Simulation summary

CoNi4Cu3 (space group Cmm2) was studied in PBEsol, where its unit cell volume (Z = 2) equals 171.4 Å³ and its volume per atom equals 10.71 Å³. Within r2SCAN+SOC, ordered Mg3In0.5Al0.5 (space group P4/mmm) is found to have a unit cell volume (8 atoms) of 171.6 Å³. Zr2Mn2C3 (space group C2/m) was studied in r2SCAN, where its volume of the conventional unit cell (14 atoms) equals 171.8 Å³. In3S4 (space group R-3m) was studied in r2SCAN, where its unit cell volume (hexagonal axes, Z = 3) equals 482.4 Å³ and its volume per atom equals 22.97 Å³. In2AlP2Sb (space group Imm2) was studied in MACE-MPA-0 (machine-learned potential), where its unit cell volume (Z = 2) equals 328.1 Å³. Within MACE-MPA-0 (machine-learned potential), La3LuO6 (space group Cm) is found to have a volume of the conventional unit cell of 316.4 Å³, a number of formula units Z of 2 and a volume per atom of 15.82 Å³. tetragonal AgInSe2 was studied in r2SCAN+rVV10, where its volume of the conventional unit cell equals 441.6 Å³ and its number of formula units Z equals 4. Within r2SCAN, TiVGe (space group P4/nmm) is found to have a unit cell volume (Z = 2) of 89.76 Å³.